Simulation summary

## rocksalt scandium bismuthide in Fm$\bar{3}$m, no. 225
PET-OMat-S (machine-learned potential) results
unit-cell volume (8 atoms): 220.4 Å³

## trigonal CuGaOTe in P3m1, no. 156
PBE+U results
unit cell volume (4 atoms): 76.46 Å³
volume per atom: 19.11 Å³

## C15 PrPt$_{2}$
optB86b-vdW results
cell volume: 470.6 Å³
number of formula units Z: 8

## tetragonal CoThN in P4/nmm, no. 129
r²SCAN results
unit cell volume: 95.76 Å³
number of atoms in the cell: 6
volume per atom: 15.96 Å³

## Na2PbAt4 in Cmmm
r2SCAN+rVV10 results
volume of the conventional unit cell: 560.1 Å³
number of atoms in the cell: 14
volume per atom: 40.01 Å³

## cubic lanthanum gallate
GGA-PBEsol results
volume of the unit cell (Z = 1): 57.79 Å³

## Ba2CdBeTe4 in I-42m
r2SCAN+rVV10 results
unit-cell volume (16 atoms): 502.7 Å³
volume per atom: 31.42 Å³

## FeB-type titanium monoboride
GGA-PBEsol results
cell volume: 83.21 Å³
number of formula units Z: 4